DFT results

crystal	space group	functional	plasma frequency [eV]	square root of the mean-square Fermi velocity [×10⁵ m/s]	interconnect figure of merit ρλ [×10⁻¹⁶ Ω m²]	lowest Drude plasma frequency [eV]	highest plasma frequency ω_p in any direction [eV]	product of resistivity and electron mean free path along the most favourable axis [×10⁻¹⁶ Ω m²]
Cd2Eu2As3	C2/m	r2SCAN+rVV10	0.87	2.40	167	0.55	1.00	123